GaNb14Rh [Cmmm] | r²SCAN | colour parameter L*: 83 | CIELAB red-green coordinate a*: 0.00 | b* coordinate in CIELAB colour space: 6 | C*: 6
Nb2Co7 [Fmmm], at 300 K | r²SCAN (remark: metallic, and in good metals electrons carry most of the heat; the lattice part leaves out scattering by electrons, so may be too high) | lattice thermal conductivity (κl) along [100]: 12 W/m·K | LTC along the b-axis: 10 W/m·K | κ_lat (c axis): 9.4 W/m·K
Ba2CeS4 [Pbam] | r2SCAN+rVV10 | κL along the highest-κ direction at 300 K (r2SCAN, BTE): 5.12 W/m·K
MgO6VY2 (001) surface [P2_1/c], outermost layer 0.5 O (out of 2 O), subsurface Y2O2, 2 O, MgV, 2 O, Y2O2, 2 O and MgV, from the bulk band edges | HSE | VBM depth below vacuum: 5.92 eV
olivine FeO4P | r2SCAN+U | energy above the ground-state hull: 0.0 meV atom⁻¹ | mass density: 3.64 g/cm3; vs expt.: density = 3.672 g/cm³ (heterosite, calculated from X-ray cell)
Mg2O5W [Cmcm] | RS-DDH | theoretical lowest direct bandgap: 4.884 eV | 50th-percentile optical transition energy: 9.592 eV
PW [P-6m2] | r²SCAN | main component Vzz of the EFG tensor at W: -2.12 ×10²¹ V/m² | EFG asymmetry parameter η at the W site: 0.00 | main component Vzz of the EFG tensor at P: -0.22 ×10²¹ V/m² | EFG asymmetry parameter η at the P site: 0.00
CaCl5CuK2 [Cmc2_1] | r2SCAN+rVV10 | main component Vzz of the EFG tensor at Ca: 0.79 ×10²¹ V/m² | EFG asymmetry parameter η at the Ca site: 0.09 | Ca quadrupolar coupling magnitude: 0.778 MHz | highest ν_NQR(Ca): 0.167 MHz | main component Vzz of the EFG tensor at Cu: 8.85 ×10²¹ V/m² | EFG asymmetry parameter η at the Cu site: 0.24